Simulation summary

- PuPt (No. 63): LDA magnetic moment per atom 2.65 μ_B/atom [experiment: saturation moment per atom = 0.1 μB (CrB type, approximate, magnetization)]
- BaLa₂In₂S₇ (No. 55): r2SCAN0 theoretical direct gap Eg^dir 3.22 eV